Simulation summary

compound, symmetry, case, experiment, theory, remark, result
(110) spinel CdRh2O4 surface, -, "top layer a half layer of Rh, then O", -, DFT (r2SCAN), -, scalar surface stress ½ Tr f (positive if tensile) 1.9 N/m
Ba4SeS3, "P2/m, #10", -, -, r²SCAN+rVV10, -, root-mean-square displacement of Ba along one axis at 298 K 0.100 Å; root-mean-square displacement of Se along one axis at 298 K 0.106 Å; root-mean-square displacement of S along one axis at 298 K 0.109 Å
ErSCl, Pmmn, at 300 K, -, r²SCAN+rVV10, -, phononic part of the thermal conductivity 5.6 W m-1 K-1; lattice thermal conductivity without isotope scattering 5.7 W m-1 K-1; lattice thermal conductivity at a grain size of 100 nm 3.6 W m-1 K-1; lattice heat diffusivity 3.7 mm²/s; CV 1.50 MJ/(m³ K); heat-capacity-weighted mean anharmonic linewidth relative to frequency (%) 1.5
(011) Mn3Ni2RhP3 surface, "Amm2, #38", "top layer Mn, then P and Rh and, on the other side, top layer Mn, then P and Ni", -, DFT (r2SCAN), -, "average surface formation energy 1.51 J/m^2; average of the principal surface stresses (mean of both faces, tension positive) 2.5 N/m"
Mg3InGaO6, "R3m, #160", -, -, DFT (r2SCAN), -, effective e33 along the optimum direction 0.54 C/m²; highest longitudinal piezoelectric charge constant d 3.3 pC/N; maximum shear piezoelectric charge constant 4.2 pC/N; hydrostatic piezoelectric strain coefficient (magnitude) 1.0 pC/N; largest longitudinal piezoelectric voltage constant 38.7 mV m/N; highest thickness coupling coefficient k_t² 1.5 %
TiAu4Al, C2/m, -, -, DFT (r2SCAN), -, DOS at the Fermi level 0.28 per eV per atom
Cr6NiIr5, Immm, -, -, DFT (r2SCAN), -, Cr 3d PDOS at EF (states/eV/Cr atom) 1.12; Ni 3d PDOS at EF (states/eV/Ni atom) 0.61; Ir 5d PDOS at EF (states/eV/Ir atom) 0.83
Rb3U3SnSe8, R-3m, -, -, r²SCAN+rVV10, -, EFG tensor eigenvalue Vzz for Rb -4.10 ×10²¹ V/m²; ηQ(Rb) 0.74; absolute value of the nuclear quadrupole coupling constant of rubidium 13.2 MHz; highest ν_NQR(Rb) 7.19 MHz; EFG tensor eigenvalue Vzz for Sn -1.90 ×10²¹ V/m²; ηQ(Sn) 0.00
Zr3Ni2Pd2Sb4, Pm, -, -, HSE06 + SOC, -, smallest principal value of intrinsic σ/τ at 300 K 15 ×10¹⁸ per Ω m s; smallest principal value of intrinsic σ/τ at 600 K 17 ×10¹⁸ per Ω m s; smallest principal value of intrinsic σ/τ at 900 K 18 ×10¹⁸ per Ω m s
PdAuZnAl, P4mm, -, -, DFT (r2SCAN), -, C_abs/V of a small sphere in water (400–700 nm) 27 μm²/μm³; C_abs/V of a small sphere in water (700–1350 nm) 1.5 μm²/μm³
CsTlInCl3, "C2/m, #12", -, -, r²SCAN+rVV10, -, hole mass 2° off [10−1] 0.57 m₀; hole effective mass at 25 degrees from the direction perpendicular to the ab plane 1.6 m₀; hole effective mass along b 1.8 m₀
LaYInGa, F-43m, -, -, DFT (r2SCAN), -, La 5d PDOS at EF (states/eV/La atom) 0.51; La 4f PDOS at EF (states/eV/La atom) 0.091; Y 4d PDOS at EF (states/eV/Y atom) 0.56; In 5s PDOS at EF (states/eV/In atom) 0.041; In 5p PDOS at EF (states/eV/In atom) 0.25; Ga 4s PDOS at EF (states/eV/Ga atom) 0.054
AsP, P2/m, "sheet, 3 layers", -, rMGGAC, -, DOS near EF (about ±0.2 eV) 0.108 states/eV per atom
TaBr2Cl2, Immm, -, -, r²SCAN+rVV10, -, average partial charge on tantalum by Bader partitioning 2.07 e; average partial charge on bromine by Bader partitioning -0.48 e; average partial charge on chlorine by Bader partitioning -0.55 e
WO3, P63, (10-10) surface, -, DFT (r2SCAN), may be polar, γ_surf 2.3 J/m^2
FeNiB, "Pnma, #62", -, -, DFT (r2SCAN), -, worst-axis ρ0λ 26.1 ×10⁻¹⁶ Ω m²; current spin polarisation P 74 %
ZnSn4, I4/mmm, -, -, DFT (r2SCAN), -, color coordinate L* 95; a* (CIELAB colour) 0.00; CIE b* 4; chroma (C*ab) 4
(114) HZO surface, "I41/a, #88", "top layer a half layer of O, then a half layer of O and HfZr, from the bulk band edges", -, hybrid DFT (HSE06), -, E_vac − E_CBM 3.0 eV
SrCa2Ga3, P4/mmm, -, -, DFT-PBEsol, -, lowest Γ-point phonon frequency excluding acoustic modes (imaginary reported as negative) 75.73 cm^-1
Ni2SbTe2, "P63/mmc, #194", -, -, r²SCAN+rVV10, -, root-mean-square displacement of Ni along one axis at 298 K 0.089 Å; root-mean-square displacement of Sb along one axis at 298 K 0.085 Å; root-mean-square displacement of Te along one axis at 298 K 0.090 Å
Zr4PdN2, "Cmcm, #63", -, -, DFT (r2SCAN), -, stiffness coefficient c44 82.1 GPa; stiffness coefficient c55 112 GPa; stiffness coefficient c66 113 GPa
super-Cmcm indium antimonide, -, -1.2% strain applied along the [100] axis, -, PET-OMat-S (machine-learned potential), -, lowest Γ-point phonon frequency excluding acoustic modes (imaginary reported as negative) 11.88 cm^-1
Hf2Sn3S10, P-3m1, -, -, r²SCAN+D3(BJ), -, hole conductivity effective mass (directional harmonic mean) 1.031 m₀
theta-aluminum oxide, -, -1% biaxial strain parallel to (001), "unstrained Al2O3 (α, corundum, R-3c): static permittivity 9.8", DFT (r2SCAN), -, static dielectric constant ε0 8